MgHgZn₂Te₄ (P4̄m2, #115); r²SCAN; unit cell volume: 252.0 Å³; number of formula units Z: 1
Sr₂ZnN₂ (I4/mmm, #139); GGA-PBEsol; unit cell volume: 186.1 Å³; number of atoms in the cell: 10
VNbO4 (P21); GGA-PBEsol; unit cell volume: 129.5 Å³; number of atoms in the cell: 12; volume per atom: 10.79 Å³
CaZn₄O₅ (Cmc2₁, #36); HSE06; unit cell volume (40 atoms): 512.8 Å³; volume per atom: 12.82 Å³
Y3NTe3 (P-62m); GGA-PBEsol; unit cell volume: 190.1 Å³; number of formula units Z: 1; volume per atom: 27.16 Å³
BaCuGe (Pnma); r²SCAN; unit cell volume (Z = 4): 324.6 Å³
hcp Ni (P63/mmc); CHGNet 0.3.0 (machine-learned potential); unit cell volume: 21.47 Å³; number of atoms in the cell: 2
LiCuMgF₆ (P4₂nm, #102); r²SCAN; unit cell volume (Z = 2): 187.0 Å³; volume per atom: 10.39 Å³
Ba₄In₄AsP₃ (Pm, #6); r²SCAN; unit cell volume: 370.3 Å³; number of formula units Z: 1; volume per atom: 30.86 Å³
Y3Sc5 (P4/mmm); r²SCAN; unit cell volume (8 atoms): 227.7 Å³; volume per atom: 28.46 Å³
MgZn₃Se₄ (P3m1, #156); MS1; unit cell volume: 190.9 Å³; number of formula units Z: 1
Ti₂MoNi (Cmmm, #65); PET-OMat-S (machine-learned potential); unit cell volume (8 atoms): 118.0 Å³
Ti₂SnGeO₈ (Cmmm, #65); GGA-PBEsol; unit cell volume: 254.2 Å³; number of atoms in the cell: 24
PdNi8 (I4/mmm); r²SCAN; unit cell volume: 199.4 Å³; number of atoms in the cell: 18
ZrPt4Au4 (I4/mmm); r²SCAN; unit cell volume (Z = 2): 300.8 Å³
Sc₂PSe (P4/mmm, #123); HSE06; unit cell volume: 77.09 Å³; number of atoms in the cell: 4
MgIn₂SnO₆ (P6̄m2, #187); MACE-MPA-0 (machine-learned potential); unit cell volume (Z = 1): 131.5 Å³; volume per atom: 13.15 Å³
CsBiMnCl₆ (P312, #149); r2SCAN+U+rVV10; unit cell volume: 307.9 Å³; number of formula units Z: 1; volume per atom: 34.21 Å³
CsRbRuO₄ (P2₁/m, #11); r²SCAN; unit cell volume: 294.6 Å³; number of atoms in the cell: 14; volume per atom: 21.04 Å³
Cs₂Ni₃Sn₇ (P6/mmm, #191); r²SCAN; unit cell volume: 372.0 Å³; number of formula units Z: 1; volume per atom: 31.00 Å³
Ni₂B (C2/m, #12); SevenNet-0 (machine-learned potential); unit cell volume (12 atoms): 106.4 Å³
VPdCuP₂ (Pmm2, #25); r2SCAN+rVV10; unit cell volume: 68.95 Å³; number of atoms in the cell: 5
Sr₆SnO₈ (Fm3̄m, #225); rigid-ion Morse (force field); unit cell volume (Z = 4): 1053 Å³; volume per atom: 17.55 Å³
Na₂GeBrCl₃ (Amm2, #38); PET-OMat-S (machine-learned potential); unit cell volume: 381.6 Å³; number of atoms in the cell: 14; volume per atom: 27.25 Å³